Simulation summary

compound, space group, case, functional, average volume per atom [Å3/atom]
trigonal Ga2Al4N3As3, "P3m1, no. 156", -1.6% uniaxial deformation along [1-100], DFT (PBEsol), 16